Gd₂AsCl₂ (No. 164) by r²SCAN+rVV10 => magnetic moment 0.00 μB/formula unit
Pt2Fe3 (I4/mmm) by DFT-PBEsol => magnetic moment 8.98 μB/formula unit
Ni₅Rh₂Ga (No. 123) by DFT-r2SCAN => total spin moment 4.77 μB/formula unit
MgTiFe₄ (No. 216) by DFT (LDA) (remark: doubtful) => magnetic moment per formula unit 5.47 μB
MnRh6Al5 (Cmmm) by DFT-r2SCAN => magnetic moment 4.68 μB/formula unit
Ni₂PdAu (No. 25) by revPBE (remark: another spin order may be lower) => total magnetic moment per formula unit 1.54 μB
Gd₂SBr₂ (No. 166) by r²SCAN+rVV10 => total spin moment 0.00 μB/formula unit
LaSc₈ (No. 139) by DFT-r2SCAN => net magnetic moment 0.00 μB per formula unit
NbRhB (No. 189) by DFT-r2SCAN => net magnetic moment 0.00 μB/formula unit
Na₁₁Hg₂Cd₂ (No. 164) by DFT-r2SCAN => magnetic moment 0.00 μB per formula unit
Zr₃TaMn₃ (No. 183) by DFT-r2SCAN => total magnetization per formula unit 2.36 μ_B
Hf₃SiO₈ (No. 215) by r²SCAN+rVV10 => net magnetic moment 0.00 μB per formula unit
FrRuCl₂F₄ (No. 2) by HSE12 (remark: not the ground state) => net moment per formula unit 3.00 μB
FeCu3Zn4 (P4/mmm) by DFT-r2SCAN => magnetic moment per formula unit 0.00 μB
CoNiB₂ (No. 31) by DFT-r2SCAN => net magnetic moment 0.00 μB per formula unit
LiRu7Rh4 (P-6m2) by DFT-r2SCAN => magnetic moment per formula unit 0.00 μB
Ca₃Cu₂Zn₂P₄ (No. 164) by DFT-r2SCAN => total magnetic moment per formula unit 0.00 μB
MnIr₃ (No. 123) by LDA (VWN) (remark: not the ground state) => net magnetic moment 0.00 μB per formula unit
Ru₃Co (No. 71) by TPSS (remark: another spin order may be lower) => magnetic moment 1.25 μB/formula unit
RbNa2MnO4 (I-4) by LDA+U (remark: another spin order may be lower) => magnetic moment per formula unit 2.0 μB
BaLa₂O₄ (No. 63) by DFT-r2SCAN => total magnetic moment 0.00 μB/formula unit
Ca₃CoMnO₆ (No. 167) by DFT-HSE06 (remark: other calculations of this phase find no net moment) => total magnetic moment 6.00 μB per formula unit
PuZn₂ (No. 227) by DFT (LDA) (remark: other calculations of this phase find no net moment) => magnetic moment 5.31 μB/formula unit
U₂Ni₂In (No. 127) by DFT (LDA) (remark: other calculations of this phase find no net moment) => total magnetic moment per formula unit 1.98 μB
Na₂PdP (No. 63) by DFT-r2SCAN => net moment 0.38 μB/formula unit
BeAlF₅ (No. 150) by r²SCAN+rVV10 => total spin moment per formula unit 0.00 μB
Hf₂CN (No. 227) by DFT-r2SCAN => total magnetic moment 0.00 μB/formula unit
Sb2S (P-3m1) by optB86b-vdW => net moment 0.00 μB/formula unit
Ca2(O2)F2 (C2/c) by r²SCAN+rVV10 => magnetic moment 0.00 μB/formula unit
LiCuH₂ (No. 166) by DFT-r2SCAN => total spin moment 0.00 μB per formula unit
Sc(AsF₆)F₂ (No. 15) by r²SCAN+rVV10 => total spin moment 0.00 μB per formula unit
plutonium(III) iodide (No. 63) by r²SCAN+D3(BJ) => magnetic moment 5.0 μB per formula unit